Simulation summary

Compound; Symmetry; Functional; Remark; Result
ThTe2I2; P-1; r2SCAN+rVV10; -; total spin moment 0.00 μB per formula unit
orthorhombic MnCoSi; Pnma; DFT-r2SCAN; -; net moment 3.95 μB/formula unit
Cs2NaAs7; P1; r2SCAN+rVV10; -; net magnetic moment 0.00 μB/formula unit
Mn2SnTe4; Cmmm; DFT-r2SCAN; not the ground state; total magnetic moment 0.00 μB per formula unit